Calculated properties

| Compound | Symmetry | Case | Theory | Remark | Result |
|---|---|---|---|---|---|
| Mg2Ag3Al | Cmmm | - | r2SCAN | - | plasma energy ħω_p 6.93 eV; rms electron group velocity at EF 11.9 ×10⁵ m/s; product of resistivity and mean free path 12.6 ×10⁻¹⁶ Ω m²; lowest Drude plasma frequency 6.52 eV; ωp,max 7.43 eV; best-axis ρλ 11.0 ×10⁻¹⁶ Ω m² |
| rhombohedral DyOF | - | Mg_Dy center | r²SCAN with HSE06 band edges | further charges may be stable | unpaired electron count excluding 4f shells at charge 0 1; unpaired electron count excluding 4f shells at charge -1 0.00 |
| IrRuFeNb | No. 47 | - | r2SCAN | - | formation energy from the elements -0.31 eV/atom |
| Cu2ZnSiSe4 | Pmn21 | B substituting for Zn, 1 in 4 | r2SCAN | - | substitution energy E_sub 3.52 eV |
| MnFe₂Ge | No. 216 | - | r2SCAN | - | occupation n_4p per Ge atom 3.4; normalized first moment of the occupied Ge 4p projected density of states about EF -4.61 eV |
| β-AlCuCl₄ | - | at 300 K | r²SCAN+rVV10 | - | phonon thermal conductivity 0.53 W/m-K; κ_lat without phonon-isotope scattering 0.53 W/m-K; phonon thermal conductivity for a grain size of 100 nm 0.46 W/m-K; lattice thermal diffusivity 0.33 mm²/s; heat capacity at constant volume (Cv) 1.59 MJ/(m³ K); heat-capacity-weighted phonon–phonon linewidth in per cent of frequency 7.2 |
| Ni₂Ba₂KF₉ | No. 160 | - | r²SCAN+U | - | formation energy from the elements -3.25 eV/atom |
| CeTe₃ | No. 63 | - | HSE06 | - | computed E_gap 0.00 eV |